Computed values

hexagonal lanthanum sesquioxide [P-3m1, #164], Si-Hf pair (Si_La–Hf_La) by DFT (r2SCAN) => metastable (+3/+2) CTL above the VBM -0.31 eV
monoclinic Al2Au3Pd [C2/m, #12] by DFT (r2SCAN) => intensity reflection coefficient at 450 nm 54 %, intensity reflection coefficient at 550 nm 64 %, intensity reflection coefficient at 633 nm 70 %, intensity reflection coefficient at 650 nm 71 %